DFT results

r²SCAN run on Ti3Nb2Sb (P-3m1) finished: cell volume = 109.4 Å³, number of atoms in the cell = 6